Computed values

compound  symmetry  functional  result
monoclinic CuP2  P21/c, no. 14  r2SCAN+D3  conventional cell volume 187.7 Å³; number of atoms in the cell 12
monoclinic Ra3As2S8  C2/c, no. 15  r2SCAN+rVV10  unit cell volume (Z = 4) 1459 Å³
Pt2Ni2SiGe3  Pm  PBE  cell volume (8 atoms) 120.5 Å³
orthorhombic KNbO3  Amm2, no. 38  PBEsol  cell volume (Z = 2) 128.3 Å³; volume per atom 12.83 Å³
MgZnO2  P3m1  PBE  conventional cell volume 49.35 Å³; number of formula units Z 1; volume per atom 12.34 Å³
NbO2  Pbca  PBEsol  unit cell volume (Z = 8) 254.5 Å³
monoclinic AlB7N8  Cm, no. 8  PBE+D3(BJ)  conventional cell volume 310.0 Å³; number of atoms in the cell 32
orthorhombic MgCdO2  Pmmn, no. 59  r2SCAN  volume of the conventional unit cell 90.46 Å³; number of formula units Z 2
rock-salt ScAs  Fm-3m  LDA  volume of the conventional unit cell 154.5 Å³; number of atoms in the cell 8; volume per atom 19.31 Å³
rock salt VO  Fm-3m, no. 225  PBEsol  cell volume V (8 atoms) 70.49 Å³
InAl3Sb4  P3m1  PET-OMat-S (machine-learned potential)  unit-cell volume 254.0 Å³; number of formula units Z 1
monoclinic Zn3Cd2S4Se  Cm, no. 8  Stillinger-Weber (force field)  volume of the conventional unit cell 447.5 Å³; number of formula units Z 2
Ta3Li  Pm-3n  PET-OMat-S (machine-learned potential)  conventional cell volume (Z = 2) 137.6 Å³
hexagonal DyLaRu6BC3  P-6m2, no. 187  PBE  unit cell volume (Z = 1) 155.7 Å³
C15 ZrMo2  Fd-3m  vdW-DF2  volume of the conventional unit cell (24 atoms) 466.1 Å³
monoclinic NiAg3In8  C2, no. 5  PBEsol  unit-cell volume (Z = 2) 498.3 Å³
tetragonal C8H24N4P4  I41/a, no. 88  r2SCAN+rVV10  cell volume V (Z = 4) 1506 Å³; volume per atom 9.410 Å³
trigonal PdAgSnSb  P3m1, no. 156  r2SCAN  unit-cell volume (4 atoms) 88.36 Å³
PdNiGeSi  Pmc21  r2SCAN  cell volume 112.0 Å³; number of atoms in the cell 8
monoclinic As2TeS2  P21/c, no. 14  r2SCAN+rVV10  volume of the unit cell 518.4 Å³; number of atoms in the cell 20; volume per atom 25.92 Å³
rhombohedral Mg2Ru3Ir2Si3  R-3m, no. 166  r2SCAN  unit cell volume (hexagonal axes) 390.6 Å³; number of atoms in the cell 30
InNbO4  P2/c  r2SCAN, at 300 K with vibrations  conventional cell volume (Z = 2) 146.3 Å³
rhombohedral Ba4La3H17  R-3, no. 148  r2SCAN+rVV10  volume of the conventional unit cell (hexagonal axes, Z = 6) 2238 Å³
monoclinic YAuLi  Cm, no. 8  PBEsol  unit cell volume 239.4 Å³; number of formula units Z 4; volume per atom 19.95 Å³